thiourea (CH4N2S) (Pnma) by HSE06+D3 => calculated smallest valence-to-conduction band gap at the same k-point 4.639 eV